First-principles data

r²SCAN+rVV10 gives triclinic C16H12N3O4Re (P-1) a conduction-band effective mass 19° off the ac-plane normal of 9.1 m_e, an effective mass m_n* for electrons 19° away from the a axis of 20 m_e and an electron effective mass at 13° from c* of 29 m_e.
HSE06 gives cubic ZrNbMoIr (F-43m) a bulk modulus of 229 GPa.
r2SCAN gives hexagonal Rb3Al2H9 (P6_3/mmc) a bulk modulus of 17 GPa.
perturbation theory (r²SCAN) predicts that orthorhombic ordered RuIn0.5Ga2Al0.5 (Pnnm) (temperature: 600, bands: hse06, carriers: holes, doping: 19) has an electronic relative permittivity ε_el provided to AMSET of 21.2.
HSE03 gives tetragonal Pd2AgZn (P4/mmm) a lowest zone-center optical phonon frequency (negative if imaginary) of 108.2 cm⁻¹.
r2SCAN gives breithauptite (nickel antimonide) an abs. cross section per particle volume (small sphere in water, 400–700 nm) of 18 μm²/μm³ and an abs. cross section per particle volume (small sphere in water, 700–1350 nm) of 5.0 μm²/μm³.
PBEsol gives a (01-18)-oriented rhombohedral Ge2Te3 surface (R-3m) an E_vac − E_F of 4.84 eV.
r2SCAN gives SrMgGe2O6 (C2/c) a principal EFG component V_zz at the Sr site of 7.65 ×10²¹ V/m², a (V_xx − V_yy)/V_zz at the Sr site of 0.11, an abs(C_Q) for Sr of 56.4 MHz, a highest nuclear quadrupole resonance frequency of strontium of 9.40 MHz, a principal EFG component V_zz at the Mg site of -0.66 ×10²¹ V/m² and a (V_xx − V_yy)/V_zz at the Mg site of 0.33.
r²SCAN+rVV10 predicts that triclinic C16H14N2O3S2 (P-1) has an energy above the hull (EAH) of 232 meV/atom, a cohesive energy per atom of 5.02 eV/atom and a crystal density of 1.54 g/cm3.
r2SCAN predicts that orthorhombic Sr2Cu2In (Immm) (remark: metallic, and in good metals electrons carry most of the heat) has a κ_el at 300 K from the Wiedemann–Franz relation of 24 W/m-K, a ratio of bulk to shear moduli (K/G) of 2.11, a v_l of 3.55 km s⁻¹, a transverse elastic wave velocity v_t of 1.91 km s⁻¹, a Debye sound velocity v_D of 2.14 km s⁻¹, a Debye temperature θ_D of 216 K and a theoretical minimum κ_L of 0.47 W/m-K.
r2SCAN gives triclinic Mg2In (P-1) a CIELAB lightness L* of 94, a redness (a*) of 0.00, a colour coordinate b* of 1 and a C* (CIELAB color) of 1.
r2SCAN predicts that tetragonal Li6CuCl8 (I4/mmm) has an E(VB) − E(VB−1) in the spin channel of the valence-band maximum of 0.38 eV.